Computed values

Calculations on SnWO4 (space group I41md) with DFT-r2SCAN yield a volume of the unit cell of 288.2 Å³ and a number of formula units Z of 4.

Calculations on Cu6In3Al2GaO12 (space group P-31m) with MACE-MPA-0 (machine-learned potential) yield a volume of the unit cell (Z = 1) of 300.0 Å³ and a volume per atom of 12.50 Å³.